Simulation summary

Compound & Space group & Theory & Remark & Result \\
\hline
V4GaC2Sb & P-6m2 & r2SCAN & - & unit cell volume 101.8 Å³; number of formula units Z 1 \\
cubic ZrCu4Cd & F-43m & HSE06 & - & cell volume 351.1 Å³; number of formula units Z 4 \\
tetragonal ScAg2 & I4/mmm & PET-OMAD-S (machine-learned potential) & - & unit cell volume (Z = 2) 107.9 Å³; volume per atom 17.99 Å³ \\
C14H28N2O4 & P-1 & r2SCAN+rVV10 & - & cell volume (48 atoms) 381.1 Å³ \\
monoclinic NbW2S5Te & Cm & rev-vdW-DF2 & - & cell volume V 353.8 Å³; number of atoms in the cell 18; volume per atom 19.66 Å³ \\
cubic iron & Fm-3m & LDA & doubtful & unit cell volume 38.59 Å³; number of atoms in the cell 4; volume per atom 9.648 Å³ \\
triclinic La22YThOTe46 & P1 & r2SCAN & - & conventional cell volume 2315 Å³; number of atoms in the cell 71; volume per atom 32.60 Å³ \\
orthorhombic LaScSe2O2 & Aea2 & r2SCAN & - & unit cell volume (24 atoms) 450.0 Å³ \\
tetragonal BaCaPd4As4 & I4/mmm & PBEsol & - & unit cell volume 397.5 Å³; number of atoms in the cell 20 \\
CdO & Fm-3m & HSE06 & - & unit cell volume 104.2 Å³; number of atoms in the cell 8; volume per atom 13.03 Å³ \\
monoclinic Zr2Nb4Ga3C3 & C2/c & r2SCAN & - & cell volume V 725.8 Å³; number of formula units Z 4 \\
orthorhombic CaY2Rh2GeSi2 & Cmcm & r2SCAN & - & unit cell volume (Z = 4) 627.8 Å³ \\
SrCaFe2O6 & P4/mmm & CHGNet 0.3.0 (machine-learned potential) & - & cell volume 116.9 Å³; number of atoms in the cell 10 \\
monoclinic Ca3Cu3Ge & C2/m & r2SCAN & - & unit-cell volume (Z = 4) 610.4 Å³ \\
CeOBiS2 & P4/nmm & PBEsol & - & volume of the unit cell 209.5 Å³; number of atoms in the cell 10 \\
ThFe2H2 & P6/mmm & r2SCAN & - & unit cell volume (5 atoms) 60.86 Å³ \\